{"compound": "C2Si3", "space_group": "Imma", "method": "DFT-PBEsol", "unit cell volume [Å³]": 242.4, "number of formula units Z": 4}
{"compound": "KMn2F7", "space_group": "Cmce", "method": "r2SCAN+U", "conventional cell volume (Z = 4) [Å³]": 499.6}
{"compound": "VTi5C3", "space_group": "Cmmm", "method": "DFT (r2SCAN)", "volume of the unit cell (Z = 4) [Å³]": 459.0}
{"compound": "In2PAs", "space_group": "P-4m2", "method": "PET-OMAD-S (machine-learned potential)", "unit cell volume [Å³]": 107.1, "number of atoms in the cell": 4}
{"compound": "Mg2CoIrAs2", "space_group": "Ibam", "method": "DFT (r2SCAN)", "unit-cell volume (Z = 4) [Å³]": 391.9, "volume per atom [Å³]": 16.33}
{"compound": "GaInO3", "space_group": "R32", "method": "SevenNet-0 (machine-learned potential)", "volume of the conventional unit cell (hexagonal axes) [Å³]": 348.6, "number of atoms in the cell": 30, "volume per atom [Å³]": 11.62}
{"compound": "CdBa3F8", "space_group": "Pm-3m", "method": "PBE+D3", "unit cell volume (Z = 1) [Å³]": 219.4}
{"compound": "AlInYN3", "space_group": "P21", "method": "DFT-PBEsol", "unit-cell volume [Å³]": 169.6, "number of formula units Z": 2}
{"compound": "AlGaZn2Ca", "space_group": "Imm2", "method": "DFT-PBEsol", "unit-cell volume [Å³]": 184.6, "number of atoms in the cell": 10, "volume per atom [Å³]": 18.46}
{"compound": "TiHfCs4Cl12", "space_group": "R-3m", "method": "PET-OMat-S (machine-learned potential)", "volume of the conventional unit cell (hexagonal axes) [Å³]": 1821, "number of formula units Z": 3}
{"compound": "Mo2AsP", "space_group": "Pmc21", "method": "DFT-PBE", "volume of the unit cell (8 atoms) [Å³]": 124.4}
{"compound": "SnTi2BaO6", "space_group": "R3m", "method": "r2SCANh", "volume of the unit cell (hexagonal axes, 30 atoms) [Å³]": 383.1}